DFT results

r2SCAN gives VNi3Te4 (space group P-43m) a magnetic moment of 2.44 μB per formula unit.

HSE06 gives CrPO5 (space group P4/n) a magnetic moment per formula unit of 1.00 μB.

r²SCAN+rVV10 predicts that PbBe2Hf6Si4Te2 (space group Cmmm) has a magnetic moment per formula unit of 0.00 μB.

r²SCAN+U+rVV10 gives CuAgK2Br5 (space group Cmc2_1) a total spin moment per formula unit of 0.00 μB.

r2SCAN predicts that VHfN2 (space group P4/mmm) (remark: another spin order may be lower) has a magnetic moment of 2.13 μB per formula unit.

r2SCAN gives AuSi (space group Imma) a magnetic moment per formula unit of 0.00 μB.

r2SCAN gives SnCoFeHf (space group F-43m) a magnetic moment of 0.00 μB per formula unit.

r2SCAN gives Ta2MoC2 (space group Fddd) a total magnetic moment per formula unit of 0.00 μB.